Within r2SCAN meta-GGA, tetragonal Cs3Co5Fe2Se10 (I-4m2, no. 119) is found to have a strain at the best match to Fe(001) that keeps its symmetry of 2.7 %, a smallest cell that fits Fe(001) within 2% of 140 Å² and a strain at the best simple match to Fe(001) of 2.7 %.